DFT results

crystal, space group, method, result
C12H20Cl2N2O2Pd, P21, r²SCAN+rVV10, effective hole mass parallel to a 7.3 m_e
Mg1 O20 Ru4 Sr10, No. 87, r2SCAN meta-GGA, in-plane (ab) hole effective mass 5.9 m_e; hole effective mass along [001] 43 m_e
Cl6 Cu1 Pb2, No. 14, r²SCAN+rVV10, effective mass of holes in a direction inclined at 16° to [10−1] 5.3 m_e; hole effective mass along b 7.3 m_e; effective mass of holes in a direction inclined at 19° to [101] 16 m_e
C10H21NO7, No. 4, r²SCAN+rVV10, hole effective mass at 5° from the c axis 2.4 m_e; effective mass of holes at 5° to the bc-plane normal 18 m_e